First-principles data

r2SCAN meta-GGA run on Ir6NiRu (Cmmm), -1.2% (001) biaxial strain finished: longest distance from Ru to its first shell of neighbours = 2.712 Å, strain normal to the (001) plane = 0.808 %